Computed values

We ran r²SCAN on monoclinic PuCuF5 (space group #15) and found that its total spin moment per formula unit is 4.00 μB.

When Hg3TeS2 (space group Fdd2) is calculated with r2SCAN+rVV10, the total spin moment per formula unit is 0.00 μB.